Calculations on N₄TaY₃ in Cmmm with r2SCAN yield a volume of 13.2 Å³ per atom. With r2SCAN, we obtain for Sc4P2SbAsO16 in Immm (-1.2% uniaxial strain along [010]) a computed smallest direct gap of 1.502 eV. Calculations on HfIr₇ in Fm-3m with MACE-MPA-0 (machine-learned potential) yield a formation energy of -0.39 eV per atom. With r2SCAN, we obtain for SiO2 in Pmmn a hole mass (along a) of 1.0 m_e and a hole mass (along b) of 34 m_e.